Calculated properties

Compound	Theory	Remark	S_vib at room temperature [k_B per atom]	ZPVE [meV atom⁻¹]
amorphous Ge40As25S35	r²SCAN+rVV10	a learned potential made the glass	4.05	34.8
a-Si17Te56Se27	r²SCAN+rVV10	a learned potential made the glass	5.32	26.9
amorphous 96.9SiO2·3.1Al2O3	r²SCAN+rVV10	a learned potential made the glass; the cells have voids	1.67	104
a-Ge46As18Se36	r²SCAN+rVV10	a learned potential made the glass	4.62	28.2
amorphous Fe60Co27Ta7B6	r2SCAN	a learned potential made the glass	3.46	39.4
amorphous 67HfO2·33MgO	r²SCAN+rVV10	a learned potential made the glass	2.32	68.6
amorphous 73.9In2O3·13.9SiO2·12.2MgO	r²SCAN+rVV10	a learned potential made the glass	2.57	64.6
amorphous Y59Si41 oxide	r²SCAN+rVV10	a learned potential made the glass	2.19	79.3
a-Ga17As50Se33	r²SCAN+rVV10	a learned potential made the glass	4.59	28.3
amorphous 60.7SiO2·19B2O3·20.2GeO2	r²SCAN+rVV10	a learned potential made the glass; the cells have voids	1.80	108
a-Ge10Se90	r²SCAN+rVV10	a learned potential made the glass	5.23	25.5
a-Si58N30H12 (at.%, 2.165 g/cm3)	r²SCAN+rVV10	a learned potential made the glass	1.70	103
amorphous Fe46Co35Hf10Zr9	r2SCAN	a learned potential made the glass; some cells are partly ordered	3.84	33.5
amorphous 44.9ZnO·28.9SnO2·19.3GeO2·7Al2O3	r²SCAN+rVV10	a learned potential made the glass	2.39	70.1
a-(ZnO)0.56(SnO2)0.44	r²SCAN+rVV10	a learned potential made the glass	2.61	63.2
amorphous Zr45Sr33Al17La5 oxynitride with 38% N	r²SCAN+rVV10	a learned potential made the glass	2.59	64.6
amorphous Ti51Hf26Nb18Al5	r2SCAN	a learned potential made the glass; some cells are partly ordered	4.31	29.6
amorphous Si77H12N11 at 2.346 g/cm³	r²SCAN+rVV10	a learned potential made the glass	2.06	86.0
amorphous Sn57Ga23Ge20 oxide	r²SCAN+rVV10	a learned potential made the glass	2.30	71.7
amorphous 45.2SnO2·25.8SiO2·21.5ZrO2·7.5In2O3	r²SCAN+rVV10	a learned potential made the glass	2.21	76.4
amorphous 90SiO2·10SrO	r²SCAN+rVV10	a learned potential made the glass	1.83	101
a-(HfO2)0.79(TiO2)0.12(ZrO2)0.09	r²SCAN+rVV10	a learned potential made the glass	2.38	68.3
amorphous 61.4HfO2·32.8SrO·5.8Ta2O5	r²SCAN+rVV10	a learned potential made the glass	2.68	63.0
amorphous 37.6Al2O3·33.3Ta2O5·29.1HfO2	r²SCAN+rVV10	a learned potential made the glass	2.10	78.8